Calculated properties

La$_{4}$FeBi$_{2}$ (I4/mmm) was studied in r2SCAN+rVV10, where its wavelength (dip in reflectance) equals 530 nm and its reflectance (dip in reflectance) equals 40 %.
BiGaIr2S6 (P21/m) was studied in DFT-r2SCAN, where its gap slope with pressure equals 13.3 meV/GPa, its calculated gap slope with log volume equals -0.76 eV and its hydrostatic bulk modulus equals 57.2 GPa.